Simulation summary

Crystal & Space group & Functional & Result \\
\hline
LiNbO3 & I4/m & r²SCAN & unit cell volume 725.6 Å³; number of formula units Z 8; volume per atom 18.14 Å³ \\
Cs2LiAlF6 & P-3m1 & GGA-PBE & volume of the unit cell (Z = 1) 176.9 Å³; volume per atom 17.69 Å³ \\